Task: estimate the DFT-r2SCAN result for Dy₃Hg₂ZnSn₂ (Cmcm) (remark: 4f moments left out).
Answer: magnetic moment 0.00 μB/formula unit

Q: What does rMS-RPBEl give for DyPtSb (I-4m2)?
A: The net magnetic moment is 0.00 μB per formula unit.

Task: estimate the DFT-PBEsol result for Cr₁₁Si₅ (Pm3̄m) (remark: doubtful; another spin order may be lower).
Answer: magnetic moment 7.05 μB/formula unit

Task: estimate the DFT-r2SCAN result for cubic Laves phase GdAl₂.
Answer: net magnetic moment 7.57 μB/formula unit